Calculated properties

When Hg₅ZnSTe₅ in P3m1 is calculated with DFT-LDA, the unit cell volume (Z = 1) is 374.6 Å³ and the volume per atom is 31.21 Å³.
When La₃SnC in I4mm is calculated with r2SCAN meta-GGA (remark: doubtful: it relaxed to a cell whose proportions differ from the given one's by over 8%), the unit cell volume (Z = 2) is 300.4 Å³.
When Ta₂NbN₃ in P3 is calculated with DFT (PBEsol), the unit cell volume is 134.9 Å³ and the number of formula units Z is 2.
We ran r2SCAN+rVV10 on Bi3TeBr7 in P3m1 and found that its unit cell volume is 388.2 Å³ and its number of atoms in the cell is 11.
When PbHf₂₄Si₇O₆₄ in P4̄2m is calculated with r2SCAN meta-GGA, the unit cell volume is 1023 Å³ and the number of atoms in the cell is 96.
When ZrHfSe4 in P-4m2 is calculated with MACE-MPA-0 (machine-learned potential), the unit cell volume is 145.0 Å³ and the number of formula units Z is 1.
We ran DFT (PBEsol) on ScTiNO₂ in I2₁2₁2₁ and found that its unit cell volume is 212.6 Å³, its number of atoms in the cell is 20 and its volume per atom is 10.63 Å³.
When WMo in R3̄m is calculated with DFT (PBEsol), the unit cell volume (hexagonal axes) is 95.53 Å³ and the number of atoms in the cell is 6.
We ran TPSS on B1 NaBr and found that its unit cell volume is 217.3 Å³, its number of atoms in the cell is 8 and its volume per atom is 27.16 Å³.
When Sc2Pt2In3Ge in Cm is calculated with r2SCAN meta-GGA, the unit cell volume is 314.7 Å³ and the number of atoms in the cell is 16.
We ran r2SCAN+SOC on Cu₃Ge in I4/mmm and found that its unit cell volume (Z = 2) is 98.92 Å³.
We ran DFT (PBEsol) on Rb₂AsF₅ in I4mm and found that its unit cell volume (Z = 2) is 308.2 Å³.